1. rhombohedral InSiSe$_3$ (No. 148): r2SCAN+rVV10 unit-cell volume (hexagonal axes, Z = 6) 748.8 Å³
2. cubic BaSrFe$_2$O$_6$ (No. 225): GGA-PBEsol unit-cell volume 452.4 Å³, number of formula units Z 4
3. IrS2 (Pa-3): r2SCAN meta-GGA unit-cell volume (12 atoms) 187.1 Å³
4. tetragonal Hf$_2$AgCu (No. 123): rMS-RPBEl unit-cell volume 71.18 Å³, number of formula units Z 1, volume per atom 17.79 Å³
5. calcium ferrite-type SrIn$_2$O$_4$: r2SCAN+rVV10 unit-cell volume (Z = 4) 368.2 Å³
6. Mn3Co2RhAs3 (Amm2): r2SCAN meta-GGA unit-cell volume 249.1 Å³, number of formula units Z 2, volume per atom 13.84 Å³
7. rhombohedral CNH$_6$F (No. 160): r2SCAN+D3(BJ) unit-cell volume (hexagonal axes) 220.1 Å³, number of atoms in the cell 27
8. monoclinic Na$_3$AgFe$_2$O$_6$ (No. 12): r2SCAN+U unit-cell volume (24 atoms) 266.2 Å³
9. tetragonal MgPbHg$_2$Te$_4$ (No. 121): r2SCAN meta-GGA unit-cell volume (Z = 2) 608.2 Å³, volume per atom 38.01 Å³
10. TiWSeTe3 (P3m1): DFT-LDA unit-cell volume (6 atoms) 138.6 Å³, volume per atom 23.10 Å³
11. orthorhombic ordered Mg$_{0.2}$Cd$_{0.8}$Te (No. 44): GGA-PBEsol unit-cell volume 680.0 Å³, number of atoms in the cell 20, volume per atom 34.00 Å³
12. rhombohedral BaMg$_2$Ag$_2$Ga$_2$ (No. 166): r2SCAN meta-GGA unit-cell volume (hexagonal axes) 489.8 Å³, number of formula units Z 3
13. tetragonal ZrO$_2$ (No. 137): MACE-MPA-0+D3(BJ) (machine-learned potential) unit-cell volume 69.18 Å³, number of formula units Z 2
14. monoclinic C$_4$H$_6$ClN$_3$O$_4$ (No. 14): r2SCAN+rVV10 unit-cell volume 693.4 Å³, number of formula units Z 4
15. trigonal HgB$_2$C$_8$N$_8$ (No. 164): HSE06+D3(BJ) unit-cell volume (19 atoms) 312.8 Å³
16. trigonal CuAuAgIn$_2$ (No. 156): GGA-PBEsol unit-cell volume (5 atoms) 95.14 Å³
17. orthorhombic CaOs$_2$O$_6$ (No. 26): r2SCAN meta-GGA unit-cell volume (Z = 2) 215.5 Å³
18. tetragonal ordered TaPdAl$_{0.5}$In$_{0.5}$ (No. 115): r2SCAN+rVV10 unit-cell volume (6 atoms) 112.7 Å³
19. trigonal Al$_3$N$_2$P (No. 156): DFT-LDA unit-cell volume 77.53 Å³, number of atoms in the cell 6, volume per atom 12.92 Å³
20. tetragonal CsRbAu$_2$H$_6$ (No. 119): BLYP unit-cell volume 413.9 Å³, number of formula units Z 2
21. tetragonal V$_3$NbRu$_2$ (No. 123): SevenNet-l3i5 (machine-learned potential) unit-cell volume (Z = 1) 85.87 Å³
22. BTaO4 (I41/amd): DFT-LDA unit-cell volume (24 atoms) 207.7 Å³, volume per atom 8.654 Å³
23. monoclinic NiPt$_7$Al$_4$ (No. 6): PET-OMat-S (machine-learned potential) unit-cell volume 174.3 Å³, number of formula units Z 1
24. monoclinic Hf$_5$Ir$_2$Cu$_3$AlSn$_4$ (No. 5): r2SCAN meta-GGA unit-cell volume (Z = 2) 597.0 Å³, volume per atom 19.90 Å³
25. tetragonal Cs$_2$KZrOF$_5$ (No. 107): r2SCAN+rVV10 unit-cell volume (20 atoms) 391.9 Å³
26. cubic K$_2$SeBr$_6$ (No. 225): r2SCAN meta-GGA unit-cell volume (Z = 4) 1158 Å³
27. β-pyrochlore CsOs$_2$O$_6$: GGA-PBEsol unit-cell volume 1040 Å³, number of formula units Z 8
28. tetragonal VTiCN (No. 129): BEEF-vdW unit-cell volume 75.03 Å³, number of formula units Z 2
29. orthorhombic Ta$_2$MoCu$_6$Al$_3$ (No. 65): r2SCAN+rVV10 unit-cell volume 321.6 Å³, number of atoms in the cell 24
30. orthorhombic CuCdAl$_3$Sb$_2$Te$_3$ (No. 44): r2SCAN+rVV10 unit-cell volume (20 atoms) 589.0 Å³
31. WRu2Zn (P4/mmm): HSE06 hybrid DFT unit-cell volume (Z = 1) 56.36 Å³, volume per atom 14.09 Å³
32. Sc2InN3 (P2/m): optPBE-vdW unit-cell volume (Z = 2) 145.4 Å³